Computed values

zinc-blende InP (F-43m), Be on In's site next to Zn on In's site by HSE06 → total spin moment for q = -2 0 μB
monoclinic Ga₂O₃, oxygen-site chlorine next to gallium-site iron by HSE06 → total spin moment for q = +1 5 μB, total spin moment for q = 0 4 μB
monoclinic ZrO2 (P21/c), Y on Zr's site next to interstitial F by HSE06 (remark: Y_Zr–F_i(0) can rearrange into a lower defect; the host may rearrange around Y_Zr–F_i(0); Y_Zr–F_i can rearrange into a lower defect) → total spin moment for q = 0 0 μB
InGaZnO4 (P2/m), Ga on Zn's site next to a vacancy of Zn, an ordered alloy by HSE06 (remark: the host may rearrange around Ga_Zn–v_Zn(+2); a lower state of Ga_Zn–v_Zn(+2) may be missing) → total spin moment for q = +2 1 μB
beta-Si₃N₄, silicon-site boron next to silicon-site titanium by HSE06 → total spin moment for q = 0 1 μB, total spin moment for q = -1 0 μB, total spin moment for q = -2 1 μB
anatase TiO₂ (I4₁/amd), oxygen–titanium divacancy by HSE06 (remark: the host may rearrange around v_O–v_Ti(+1)) → total spin moment for q = +1 1 μB
4H-SiC (P63mc), Be on Si's site next to P on Si's site by HSE06 → total spin moment for q = 0 1 μB, total spin moment for q = -1 0 μB
cubic diamond (C), carbon self-interstitial by HSE06 (remark: another spin is within 0.1 eV) → total spin moment for q = 0 0 μB
bixbyite In₂O₃, indium-site titanium next to indium-site zinc by HSE06 (remark: the host may rearrange around Ti_In–Zn_In(+2)) → total spin moment for q = +2 2 μB
hexagonal GeO₂, oxygen-site fluorine next to germanium-site yttrium by HSE06 (remark: the host may rearrange around F_O–Y_Ge(+2)) → total spin moment for q = +2 2 μB
zinc-blende GaAs (F4̄3m), gallium-site indium next to arsenic-site silicon by HSE06 → total spin moment for q = -1 0 μB
alpha-Al₂O₃, aluminum-site magnesium next to aluminum-site silicon by HSE06 → total spin moment for q = +1 1 μB, total spin moment for q = 0 0 μB, total spin moment for q = -2 0 μB
wurtzite GaN, gallium-site beryllium next to nitrogen-site phosphorus by HSE06 (remark: Be_Ga–P_N can rearrange into a lower defect) → total spin moment for q = +1 0 μB, total spin moment for q = 0 1 μB, total spin moment for q = -1 0 μB
rutile SnO2 (P42/mnm), Zn on Sn's site next to a vacancy of O by HSE06 → total spin moment for q = 0 0 μB
B4 ZnO, zinc-site magnesium by HSE06 → total spin moment for q = 0 0 μB
ordered Hf₀.₅Zr₀.₅O₂ (Pc), hafnium-site tungsten next to hafnium-site yttrium, atomically ordered alloy by HSE06 → total spin moment for q = +1 0 μB, total spin moment for q = 0 1 μB, total spin moment for q = -1 2 μB, total spin moment for q = -2 3 μB
baddeleyite-type HfO₂, oxygen-site nitrogen next to hafnium-site niobium by HSE06 → total spin moment for q = +5 1 μB, total spin moment for q = +3 1 μB, total spin moment for q = 0 0 μB, total spin moment for q = -1 1 μB, total spin moment for q = -2 2 μB
diamond-cubic Ge (Fd-3m), Bi on Ge's site next to a vacancy of Ge by HSE06 → total spin moment for q = 0 1 μB, total spin moment for q = -2 1 μB, total spin moment for q = -3 0 μB
zinc-blende GaP (F4̄3m), gallium-site zinc next to a gallium vacancy by HSE06 (remark: Zn_Ga–v_Ga(-1) can rearrange into a lower defect; the host may rearrange around Zn_Ga–v_Ga(-1); Zn_Ga–v_Ga can rearrange into a lower defect) → total spin moment for q = -1 1 μB
CuAu-I ordered InGaAs2 (P-4m2), Si on Ga's site next to a vacancy of In, an ordered alloy by HSE06 (remark: Si_Ga–v_In(-2) can rearrange into a lower defect; Si_Ga–v_In can rearrange into a lower defect) → total spin moment for q = -2 0 μB
diamond cubic Si, gallium on a lattice site next to indium on a lattice site by HSE06 → total spin moment for q = 0 0 μB, total spin moment for q = -1 1 μB, total spin moment for q = -2 0 μB